formula & space group & functional & volume-normalized absorption cross section of a small nanosphere in water (400–700 nm) [μm²/μm³] & volume-normalized absorption cross section of a small nanosphere in water (700–1350 nm) [μm²/μm³] \\
\hline
La$_4$Bi$_2$N$_2$Se & C2/m, #12 & r²SCAN+rVV10 & 6.9 & 5.0 \\
Sr3Au2Zn3 & Cmcm & r2SCAN meta-GGA & 37 & 4.7 \\